Computed values

CaPbSn2Te4 (space group P2/m) / HSE06 hybrid DFT / cell volume 264.7 Å³ / number of formula units Z 1
Cd3SiO5 (space group P4/nmm) / r2SCAN meta-GGA / cell volume (18 atoms) 232.9 Å³ / volume per atom 12.94 Å³
cubic LaAlO3 (space group Pm-3m) / DFT (PBE) / cell volume (Z = 1) 55.72 Å³
Sr2InTaO6 (space group Fm-3m) / DFT (PBEsol) / cell volume (Z = 4) 543.7 Å³